4H-silicon carbide [P6$_3$mc], F$_{\mathrm{C}}$ defect | hybrid DFT (HSE06) | metastable (2+/3+) thermodynamic transition level above the valence band edge: 1.21 eV | metastable (2+/3+) thermodynamic transition level below the conduction band edge: 1.93 eV | metastable (+/2+) thermodynamic transition level above the valence band edge: 1.01 eV | metastable (+/2+) thermodynamic transition level below the conduction band edge: 2.13 eV